Calculated properties

* TiV2N3 [I4/mmm]: PET-MAD-S 1.6 (machine-learned potential) conventional cell volume 107.7 Å³, number of formula units Z 2
* InAl2PAs2 [I-4m2, No. 119]: DFT-PBEsol unit cell volume (Z = 2) 283.6 Å³
* Y3ReB7 [Cmcm, No. 63]: DFT-r2SCAN conventional cell volume 523.6 Å³, number of atoms in the cell 44
* In2VAsO8 [I-4]: DFT-r2SCAN unit-cell volume 262.9 Å³, number of atoms in the cell 24
* YSc2N3 [I4/mmm, No. 139]: DFT-PBE cell volume 152.4 Å³, number of formula units Z 2
* Cr2GaC MAX phase: DFT-PBEsol cell volume V 85.94 Å³, number of atoms in the cell 8
* NiPtAl2 [P4/mmm, No. 123]: DFT-r2SCAN unit cell volume (4 atoms) 52.73 Å³
* Gd2RuAl [P63cm]: PBE+U cell volume V 547.2 Å³, number of atoms in the cell 24